PBEsol run on Ga2AsSb (R3m, No. 160) finished: density of states within about 0.2 eV of the Fermi level = 0.033 states/eV per atom
r²SCAN+rVV10 with HSE06 band edges run on ZrS3(001) (P2_1/m) contacted by Au(111) (Fm-3m) (remark: this method failed a lab check: a barrier's change between two metals on one substrate) finished: electron barrier = 0.129 eV, hole barrier = 1.84 eV
r²SCAN+SOC run on copper gallium sulfide Cu2GaS3 (Cm, No. 8) finished: computed band gap = 0.00 eV
r²SCAN+rVV10 run on Ba4P2Se (I41/amd) finished: bulk over shear modulus = 3.08, longitudinal sound speed = 2.82 km/s, transverse sound speed = 1.34 km/s, mean sound speed = 1.51 km/s, Debye temperature = 133 K, minimum lattice thermal conductivity = 0.27 W/(m K)
PBEsol run on scandium iridium boride ScIr3B (Pm-3m, No. 221) finished: bulk modulus = 260 GPa
r2SCAN run on lead vanadium selenide PbV4Se8 (C2/m, No. 12) finished: volume = 24.3 Å³ per atom
HSE06 run on K3C2O6 (Pnnm, No. 58) finished: computed gap of one spin = 6.64 eV
r2SCAN run on LaSc2MgPd4 intermetallic (R-3m, No. 166) finished: field gradient Vzz (La) = -1.74 ×10²¹ V/m², field gradient's asymmetry (La) = 0.00, quadrupole coupling size (La) = 8.66 MHz, highest NQR line (La) = 1.86 MHz, field gradient Vzz (Sc) = 3.41 ×10²¹ V/m², field gradient's asymmetry (Sc) = 0.00
r2SCAN run on gallium aluminum phosphide GaAlP2 (P-4m2, No. 115) finished: lattice thermal conductivity in its best direction at 300 K by the Boltzmann equation in r2SCAN = 57.20 W/(m K), rise in the lattice thermal conductivity in r2SCAN at 300 K with one isotope of each element = 2.82 %
SevenNet-l3i5 (machine-learned potential) run on ruthenium germanide Ru8Ge (I4/mmm, No. 139) finished: bulk modulus = 289 GPa
PBEsol run on DyRu2BP (Cmcm) finished: density of states within about 0.2 eV of the Fermi level = 1.661 states/eV per atom, spin polarisation near the Fermi level = -70.86 %, largest spin moment on one atom = 4.762 μB
r2SCAN run on SrPdZn3 intermetallic (Cmcm, No. 63) (remark: metallic, and in good metals electrons carry most of the heat) finished: bulk over shear modulus = 3.69, longitudinal sound speed = 3.63 km/s, transverse sound speed = 1.62 km/s, mean sound speed = 1.83 km/s, Debye temperature = 200 K, minimum lattice thermal conductivity = 0.52 W/(m K)